Computed values

| Crystal | Space group | Functional | C_abs/V of a small sphere in water (400–700 nm) [μm²/μm³] | C_abs/V of a small sphere in water (700–1350 nm) [μm²/μm³] |
|---|---|---|---|---|
| hexagonal SnNi2Sr | P63/mmc | DFT (r2SCAN) | 29 | 8.2 |
| rhombohedral Y3LaSr4Te8 | R-3m | r²SCAN+rVV10 | 7.0 | 24 |
| Hf4AgIn5 | P4/mmm | DFT (r2SCAN) | 12 | 5.8 |
| orthorhombic CuPd2Ti | Pmmn | DFT (r2SCAN) | 11 | 4.1 |
| monoclinic ZnIr2Mg8 | C2/m | DFT (r2SCAN) | 15 | 4.3 |
| tetragonal Mn2YSi2C | P4/mmm | DFT (r2SCAN) | 16 | 5.9 |
| CaIrSn3 | I4mm | DFT (r2SCAN) | 17 | 4.6 |
| PdIrTe4 | P2/m | r²SCAN+rVV10 | 16 | 4.6 |
| orthorhombic Al4PtRhY2 | Amm2 | DFT (r2SCAN) | 19 | 6.0 |
| orthorhombic AlAuMgCa | Amm2 | DFT (r2SCAN) | 17 | 6.5 |
| orthorhombic Al2AuRu | Cmmm | DFT (r2SCAN) | 19 | 6.6 |
| hexagonal AlZn2Sr4Si5 | P-6m2 | DFT (r2SCAN) | 13 | 8.7 |